DFT results

At the r2SCAN+U and HSE06 level, SnVO4 (I41md) (remark: signs depend on the cell's orientation) shows a piezoelectric strain coefficient (d15) of 20.4 pC/N, a piezoelectric strain coefficient (d31) of 1.2 pC/N and a piezoelectric strain coefficient (d33) of -3.6 pC/N. At the DFT-r2SCAN level, the (100) face of VMo2S4 (C2/m) (top layer S, then Mo) shows a work function of 4.8 eV. At the r2SCAN+U level, Pb2CrF7 (P21/c) shows a bulk over shear modulus of 3.28, a longitudinal sound speed of 2.72 km/s, a transverse sound speed of 1.27 km/s, a mean sound speed of 1.43 km/s, a Debye temperature of 174 K and a minimum lattice thermal conductivity of 0.49 W/(m K). At the r2SCAN+U level, Cu2NiSiO5 (C2/m) (at 600 K) shows a median speed (heat carriers along the best direction) of 3.1 km/s and a median lifetime (heat carriers along the best direction) of 5.1 ps. At the r2SCAN with HSE06 band edges level, the O vacancy in lithium niobate-type magnesium metatitanate (remark: further charges may be stable) shows a transition level above valence band (+2/+1) of 3.64 eV, a transition level below conduction band (+2/+1) of 1.47 eV, a transition level above valence band (+1/0) of 4.14 eV and a transition level below conduction band (+1/0) of 0.97 eV. At the DFT-r2SCAN level, Nb2P4O15 (P21) shows an elastic constant (C46) of 6.7 GPa. At the HSE06+D3 level, C9H9NO2 (P-1) (+1.2% biaxial strain in the (001) plane) shows a calculated smallest direct gap of 4.151 eV, an energy relative to the unstrained cell of -0.008 meV/atom and a mean in-plane stress, positive in tension of 0.275 GPa. At the r2SCAN+U level, titanium sesquioxide (Ti2O3) (Cc) shows a nearest neighbours (Ti–O) of 1.95 Å. At the r2SCAN+rVV10 level, Eu(NO3)3 (P21/c) shows a bulk over shear modulus of 1.97, a longitudinal sound speed of 3.43 km/s, a transverse sound speed of 1.89 km/s, a mean sound speed of 2.10 km/s, a Debye temperature of 268 K and a minimum lattice thermal conductivity of 0.73 W/(m K). According to optB88-vdW, VZr2NbO8 (Cmm2) (remark: doubtful: it includes the strain energy of another functional's geometry) has a formation energy of -3.2 eV per atom. At the DFT-r2SCAN level, Mo4Cr3 (I4/mmm) shows an elastic constant (C11) of 394 GPa, an elastic constant (C12) of 65.7 GPa, an elastic constant (C13) of 74.4 GPa, an elastic constant (C33) of 410 GPa, an elastic constant (C44) of 88.4 GPa and an elastic constant (C66) of 91.7 GPa. According to DFT-r2SCAN, rock-salt dysprosium arsenide has a highest phonon frequency of 198 cm-1, a mean phonon frequency of 135 cm-1, a Debye temperature of the mean phonon frequency of 260 K, a widest phonon gap of 0 cm-1, a zero point energy of 25.2 meV/atom and an isochoric specific heat at 298 K of 0.202 J/(g K).